Computed values

r²SCAN+rVV10 run on PbAt2 (space group R-3m) finished: calculated band gap of the monolayer = 2.39 eV, calculated lowest single-layer direct bandgap = 2.78 eV, calculated energy gap of an isolated layer including spin–orbit effects = 1.14 eV
r²SCAN+rVV10 run on Ba2Pt (space group R-3m) finished: calculated band gap of the monolayer = 0.00 eV
HSE06 hybrid DFT run on monoclinic BiIBr₄ (space group C2/c) finished: calculated band gap of the monolayer = 2.94 eV